We ran r2SCAN, with independent particles on Co3RuB5 (I4_1/amd) (gap: HSE06, wavelength: 248, period: 100, width: 30, height: 150) and found that its film's refractive index n at 248 nm is 2.54 and its film's extinction coefficient k at 248 nm is 1.82.